| formula | symmetry | functional | result |
|---|---|---|---|
| RbKAu2C4 | P-4m2 | DFT (PBEsol) | conventional cell volume 202.5 Å³; number of atoms in the cell 8 |
| HfFe2 | Fd-3m | r2SCAN-L | conventional cell volume (24 atoms) 340.4 Å³; volume per atom 14.19 Å³ |
| LaGeBi | Cmcm | vdW-DF-cx | conventional cell volume (12 atoms) 331.7 Å³ |
| ordered Sc2As0.5Sb0.5Bi | P2/m | hybrid DFT (HSE06) | conventional cell volume (8 atoms) 198.4 Å³; volume per atom 24.80 Å³ |
| Zr2Mn3Ga | R-3m | DFT (r2SCAN) | conventional cell volume (hexagonal axes) 302.8 Å³; number of formula units Z 3; volume per atom 16.82 Å³ |
| Hf2Te | C2/m | DFT (PBEsol) | conventional cell volume (60 atoms) 1515 Å³ |
| Ba3Sc2ZrSO8 | C2/m | hybrid DFT (HSE06) | conventional cell volume (Z = 2) 468.1 Å³ |
| WMo2Al | P4_2/mmc | PET-OMAD-S (machine-learned potential) | conventional cell volume (Z = 2) 119.9 Å³; volume per atom 14.99 Å³ |